Simulation summary

At the r²SCAN level, tetragonal LaAu<sub>2</sub>GaGe (P4/nmm) shows an absorptive part of the interband relative permittivity at 0.5 eV of 52, an absorptive part of the interband relative permittivity at 0.75 eV of 33, an absorptive part of the interband relative permittivity at 1 eV of 23, an absorptive part of the interband relative permittivity at 1.25 eV of 16, an absorptive part of the interband relative permittivity at 1.5 eV of 14 and an absorptive part of the interband relative permittivity at 2 eV of 17. According to r²SCAN, monoclinic La<sub>6</sub>CS<sub>5</sub> (C2/m) has an absorptive part of the interband relative permittivity at 3 eV of 2.7 and an absorptive part of the interband relative permittivity at 5 eV of 4.4.